Computed values

r²SCAN+rVV10 predicts that Cu2Te4W [I-42m] has an elastic tensor component C11 of 69.5 GPa, an elastic tensor component C12 of 15.3 GPa, an elastic tensor component C13 of 12.0 GPa, an elastic tensor component C33 of 33.3 GPa, an elastic tensor component C44 of 13.0 GPa and an elastic tensor component C66 of 25.8 GPa.
r2SCAN predicts that quadruple perovskite BiMn7O12 [Cm] has a D(E_F) with spin-orbit interaction of 0.16 per eV per atom.
r²SCAN shifted to the HSE06 gap gives Ag3F9Ge [C2/c] a refractive index n (λ → ∞) of 2.70, a high-frequency relative permittivity of 7.27, a n at 589 nm of 1.30, a long-wavelength birefringence of 1.692, a birefringence Δn at 589 nm of 1.333 and a direct optical absorption onset E_onset at 1 μm⁻¹ of 1.08 eV.
PBEsol predicts that BiSbSc2Zr2 [I4mm] has a softest optical mode frequency at q = 0 (negative if unstable) of 71.38 cm^-1.
r2SCAN gives Br6InTi [R-3] a cell length a of 6.633 Å, a length of lattice vector c of 18.05 Å, a crystallographic density D_x of 4.650 g cm⁻³ and an average nearest-neighbour interatomic distance of 2.573 Å.
r2SCAN predicts that AgCuS [Cmcm] has an E_hull of 17 meV per atom, a cohesive energy (E_coh) of 3.42 eV atom⁻¹ and a crystallographic density D_x of 6.14 g cm⁻³. Measurements on AgCuS (Cmcm) find a density of 6.33 g/cm³ (stromeyerite, calculated from X-ray cell).
r2SCAN gives FeLaSn3 [I4mm] a Bader partial charge averaged over La sites of 1.47 e, a Bader partial charge averaged over Fe sites of -0.25 e and a Bader partial charge averaged over Sn sites of -0.40 e.
r²SCAN+rVV10 predicts that CeRb2S6Sc2 [C2/m] (at 600 K) has an a-axis lattice thermal conductivity of 1.3 W m⁻¹ K⁻¹, a κ_L,b of 1.2 W m⁻¹ K⁻¹ and a κ_lat (c axis) of 0.80 W m⁻¹ K⁻¹.
r²SCAN+U gives AgCu2F6 [C2/m] an E_hull of 21 meV per atom and a crystallographic density D_x of 5.05 g cm⁻³.
r²SCAN+rVV10 gives Bi4PdPt [P4/mmm] a D(E_F) with spin-orbit interaction of 0.35 per eV per atom.
HSE06 gives Co2O4PdSi [Fmm2] a magnetic moment per atom of 0.75 Bohr magnetons per atom.
r2SCAN predicts that GaTi3 [I4/mmm] has an interband ε_2 at 0.5 eV of 56, an interband ε_2 at 0.75 eV of 47, an interband ε_2 at 1 eV of 40, an interband ε_2 at 1.25 eV of 33, an interband ε_2 at 1.5 eV of 26 and an interband ε_2 at 2 eV of 26.
r²SCAN+U predicts that GdFeO3 [Pnma] (at 300 K) has a median mean free path of heat-carrying phonons of 52 nm, a median group velocity of heat-carrying phonons of 2.9 km/s and a median τ of heat-carrying phonons of 16 ps.
r2SCAN gives F6MgPd [R-3] (at 300 K) a median mean free path of heat-carrying phonons of 40 nm, a median group velocity of heat-carrying phonons of 3.2 km/s and a median τ of heat-carrying phonons of 12 ps.
r2SCAN gives AuNa4Pu3S8 [C2/m] an absolute value of the spin moment μ_S at the Au site (SOC included) of 0.19 μB and a net spin magnetic moment including spin–orbit interaction of 13.02 μB per formula unit.
HSE06 with spin–orbit coupling gives n-type carriers in CdC5ONH5Cl2 [C2/c] a Seebeck coefficient at 600 K and a carrier concentration of 1e+18 cm⁻³ of -734 μV/K, a Seebeck coefficient at 600 K and a carrier concentration of 1e+19 cm⁻³ of -535 μV/K, a Seebeck coefficient at 600 K and a carrier concentration of 1e+20 cm⁻³ of -336 μV/K and a Seebeck coefficient at 600 K and a carrier concentration of 1e+21 cm⁻³ of -132 μV/K.
PBEsol gives K3Na3O8Sb2 [P2] a computed E_g of 2.26 eV.
r²SCAN+rVV10 predicts that C11H8Cl2N2OZn [C2/c] has a Bader partial charge averaged over N sites of -1.35 e, a Bader partial charge averaged over H sites of 0.11 e, a Bader partial charge averaged over Zn sites of 1.19 e, a Bader partial charge averaged over C sites of 0.29 e, a Bader partial charge averaged over O sites of -1.16 e and a Bader partial charge averaged over Cl sites of -0.69 e.
r2SCAN predicts that the Sc6SeTe2(310) surface [C2/m] (Te-terminated, with Sc beneath) has a specific surface energy of 0.83 J/m².
r2SCAN gives Pu2TcIn [P4/mmm] a DOS at E_F of 1.19 per eV per atom.
r2SCAN predicts that an interstitial helium atom in La2LuS10Zr4 [Cm] has a He binding energy (one added atom) of -0.49 eV, a ΔV on adding one He atom of 4.7 Å^3 and a net spin moment change of the simulation cell after inserting one helium atom of 0.00 μB.
r²SCAN+rVV10 gives BrHTeTh [R3m] an E_hull of 0.0 meV per atom, a cohesive energy (E_coh) of 4.57 eV atom⁻¹, a crystallographic density D_x of 6.94 g cm⁻³ and an energy of formation including the spin-orbit interaction of -1.398 eV atom⁻¹.
r²SCAN+U+rVV10 gives AuCl6Cs2Mn [I4/mmm] an E_hull of 50 meV per atom, a crystallographic density D_x of 4.42 g cm⁻³ and an energy of formation including the spin-orbit interaction of -1.564 eV atom⁻¹.
r²SCAN+rVV10 predicts that Ba2Cu2Te5Th [C2/m] has a computed E_g of 0.44 eV.
r²SCAN+rVV10 gives amorphous ZrO2-SiO2 (molar ratio 67:33) (remark: a learned potential made the glass) a dens. of 4.387 g cm⁻³, a modulus of elasticity in tension of 104.531 GPa, a mean coordination of the cations of 5.535, a mean bond length ⟨d⟩ of 2.011 Å and a formation energy per atom of -3.397 eV atom⁻¹.
r²SCAN+rVV10 predicts that Al2CaTe4 [P4/nbm] (at 600 K) has an a-axis κ_ph within one 100 nm crystallite of 0.54 W m⁻¹ K⁻¹, a κ_L ∥ b (within one 100 nm grain) of 0.54 W m⁻¹ K⁻¹ and a lattice thermal conductivity along the c axis within a single 100 nm grain of 1.2 W m⁻¹ K⁻¹.
rev-vdW-DF2 predicts that Ge3SSeTe4 [P3m1] has a cell volume per atom of 27.0 Å3/atom.
r2SCAN predicts that AgO7Si2Zr [C2] has an electric field gradient (EFG) V_zz at silver nuclei of -12.4 ×10²¹ V/m², a η_Q(Ag) of 0.18, an electric field gradient (EFG) V_zz at zirconium nuclei of 8.74 ×10²¹ V/m², a η_Q(Zr) of 0.21, a magnitude of the Zr quadrupole coupling constant of 37.2 MHz and a highest ν_NQR(Zr) of 11.1 MHz.
r²SCAN+U predicts that Br2Cl3Pu2 [C2/m] has a shortest Pu–Cl bond length of 2.88 Å and a shortest Pu–Br bond length of 3.04 Å.
HSE06 gives aluminum substituting for magnesium neighboring fluorine substituting for oxygen in MgO a (2+/0) CTL above the VBM of 5.91 eV and a (2+/0) CTL below the CBM of 0.63 eV.
r2SCAN gives Fe2InNi8 [C2/m] an enthalpy of formation of -0.05 eV atom⁻¹.
r2SCAN gives the BiLa3O3(010) surface [C2/m] (BiLa3O3-terminated, with BiLa3O3 beneath) an outward relaxation of surface La atoms relative to the slab center of -0.15 Å and an outward relaxation of surface Bi atoms relative to the slab center of 0.01 Å.